First-principles data

* Zn$_2$SeS (P3m1, #156): r2SCAN rms displacement along one axis (S, 0 K) 5.0 pm, rms displacement along one axis (S, 300 K) 9.3 pm, rms displacement along one axis (Zn, 0 K) 4.8 pm, rms displacement along one axis (Zn, 300 K) 10.7 pm, rms displacement along one axis (Se, 0 K) 4.1 pm, rms displacement along one axis (Se, 300 K) 9.5 pm
* GaZn$_2$LiS$_4$ (I$\bar{4}$2m, #121), ε$_{biax}$ = -0.8% in the (100) plane: PBEsol energy relative to the unstrained cell 0.783 meV/atom, mean in-plane stress, positive in tension -0.640 GPa
* rhombohedral Sn2AuTe (R3m, #160): r2SCAN+rVV10 states at the Fermi level 0.38 per eV per atom
* InF$_3$ (R$\bar{3}$c, #167): PBE formation energy -2.49 eV per atom [measured: formation enthalpy = -1189 kJ/mol, or -3.081 eV/atom]
* Co$_2$MgNaF$_8$ (Cmmm, #65): r2SCAN+U field gradient Vzz (Na) 0.71 ×10²¹ V/m², field gradient's asymmetry (Na) 0.15, quadrupole coupling size (Na) 1.78 MHz, highest NQR line (Na) 0.891 MHz, field gradient Vzz (Mg) 0.91 ×10²¹ V/m², field gradient's asymmetry (Mg) 0.12
* CdCN$_2$ (R$\bar{3}$m, #166), (11$\bar{2}$0) surface: r2SCAN surface energy 0.57 J/m²
* Y$_3$K$_4$SbSe$_8$ (R$\bar{3}$m, #166), T = 600 K: r2SCAN+rVV10 frequency below which heat is carried in 100 nm grains (50%) 56 cm-1, frequency below which heat is carried in 100 nm grains (90%) 135 cm-1
* Ni$_2$PdPt$_2$Co$_3$ (Pmmm, #47): r2SCAN net magnetic moment 1.10 μB per atom
* Ti4PbSiN2 (P-6m2): RPA@r2SCAN formation energy -1.03 eV per atom
* Bi$_2$Sr$_2$Ba (P$\bar{3}$m1, #164), T = 600 K: r2SCAN+rVV10 lattice thermal conductivity 0.75 W/(m K), isotopically pure lattice thermal conductivity 0.75 W/(m K), lattice thermal conductivity in 100 nm grains 0.61 W/(m K), lattice thermal diffusivity 0.80 mm²/s, isochoric heat capacity 0.94 MJ/(m³ K), heat capacity weighted anharmonic linewidth percent of frequency 5.0
* CuPS (Pnma, #62): HSE06 + spin-orbit coupling electron mass in the lightest direction 0.16 m_e, electron mass in the heaviest direction 3.3 m_e, electron density of states mass 1.8 m_e, effective density of conduction states at 300 K 6e+19 per cm³, hole mass 0.40 m_e, hole mass in the lightest direction 0.20 m_e
* La2Ta3O8S2 (Pnnm): r2SCAN (remark: without LO-TO splitting) highest zone-center phonon frequency 932 cm⁻¹
* GaNb$_2$C MAX phase (P6$_3$/mmc, #194): r2SCAN elastic constant (C11) 322 GPa, elastic constant (C12) 90.8 GPa, elastic constant (C13) 145 GPa, elastic constant (C33) 290 GPa, elastic constant (C44) 140 GPa
* double perovskite Sr2NiTeO6 (C2/m): r2SCAN+U elastic constant (C11) 256 GPa, elastic constant (C12) 83.5 GPa, elastic constant (C13) 95.2 GPa, elastic constant (C22) 252 GPa, elastic constant (C23) 85.1 GPa, elastic constant (C33) 253 GPa
* Sn$_6$AgPt (R$\bar{3}$, #148): r2SCAN volume 25.2 Å³ per atom
* MoSe$_2$(0001) [P6$_3$/mmc] deposited on SrCO$_3$(001) [Pnma]: r2SCAN+rVV10 work of separation 0.302 J/m², shortest distance across 3.09 Å, interface dipole 0.293 eV